DFT results

compound & space group & functional & result \\
\hline
Sr2CuWO6 & I4/mmm & r2SCAN & net magnetization 0.094 T \\
SeI2Cl & P1 & r2SCAN+rVV10 & 4p-projected electron count per Se site in the occupied bands 3.8; 5p-projected electron count per I site in the occupied bands 4.9; centre of gravity of the occupied I 5p states with respect to the top of the valence band -1.85 eV; 3p-projected electron count per Cl site in the occupied bands 5.3; centre of gravity of the occupied Cl 3p states with respect to the top of the valence band -2.62 eV \\